First-principles data

compound & symmetry & method & refractive index at long wavelengths & electronic permittivity & refractive index at 589 nm & birefringence at long wavelengths & birefringence at 589 nm & Abbe number \\
\hline
C4H14Cl2NO8Sm & P21 & r2SCAN+rVV10 shifted to the HSE06 gap & 1.60 & 2.57 & 1.62 & 0.047 & 0.050 & 56 \\